First-principles data

Compound & Symmetry & Method & Result \\
\hline
FeBi2InO6 & R3 & PBE & unit cell volume (hexagonal axes, 30 atoms) 425.9 Å³ \\
TaNbGeSi3 & P4mm & HSE06 & unit cell volume (6 atoms) 89.32 Å³ \\
Mo4S3Se5 & P3m1 & rev-vdW-DF2 & unit cell volume 238.8 Å³; number of formula units Z 1; volume per atom 19.90 Å³ \\
Zn2RaSi2 & I4/mmm & r2SCAN & unit cell volume (Z = 2) 214.3 Å³ \\
Al2Te3 & P21/c & r2SCAN+D4 & unit cell volume 674.2 Å³; number of formula units Z 4 \\
Mo6RuCu & Pm-3 & PBEsol & unit cell volume (8 atoms) 117.4 Å³; volume per atom 14.68 Å³ \\
SnGe3P4 & Pm & r2SCAN+D3(BJ) & unit cell volume 182.9 Å³; number of atoms in the cell 8; volume per atom 22.86 Å³ \\
PbLiNaGeCl6 & R3 & r2SCAN & unit cell volume (hexagonal axes, Z = 3) 808.1 Å³; volume per atom 26.94 Å³ \\
TaZrSi4 & F222 & PBE & unit cell volume 373.7 Å³; number of atoms in the cell 24 \\
LiNbSO6 & R3 & r2SCAN & unit cell volume (hexagonal axes, 27 atoms) 256.5 Å³ \\
LiAgGe2 & P-6m2 & PBEsol & unit cell volume 128.0 Å³; number of atoms in the cell 4; volume per atom 32.00 Å³ \\
Sc2InN3 & Cmcm & PET-MAD-S 1.6 (machine-learned potential) & unit cell volume 331.0 Å³; number of formula units Z 4; volume per atom 13.79 Å³ \\
GeSbTe3 & R3m & vdW-DF-cx & unit cell volume (hexagonal axes, 15 atoms) 436.6 Å³ \\
GeIr2O6 & P-421m & r2SCAN & unit cell volume 184.1 Å³; number of atoms in the cell 18 \\
MgCa3O4 & P-43m & PBEsol & unit cell volume 127.0 Å³; number of atoms in the cell 8 \\
Ba2MgBi2 & Ibam & r2SCAN & unit cell volume 795.1 Å³; number of atoms in the cell 20; volume per atom 39.76 Å³ \\